First-principles data

Calculations on LiAlSi (space group F-43m) with r2SCAN+rVV10 yield a volume of the unit cell of 206.3 Å³ and a number of formula units Z of 4.
Calculations on AgC<sub>2</sub>Cs (space group P4/mmm) with B3LYP+SOC yield a volume of the unit cell (Z = 1) of 130.6 Å³.
Calculations on GaAl3P2As2 (space group Amm2) with BEEF-vdW yield a volume of the unit cell of 356.5 Å³, a number of formula units Z of 2 and a volume per atom of 22.28 Å³.
Calculations on rhombohedral CuO<sub>2</sub>Sc with SevenNet-0 (machine-learned potential) yield a volume of the unit cell (hexagonal axes, Z = 3) of 156.6 Å³.